{"formula": "MnMgLa2Sr2O8", "sg": "P4/mmm", "xc": "r2SCAN+U", "electron density-of-states effective mass [m_e]": 0.96, "effective DOS N_c (T = 300 K) [cm^-3]": 2.4e+19, "CB1–CB2 separation within the CBM spin channel [eV]": 1.07, "hole mass [m_e]": 1.7, "hole density-of-states effective mass [m_e]": 6.8, "effective density of states in the valence band at 300 K [cm^-3]": 4.4e+20}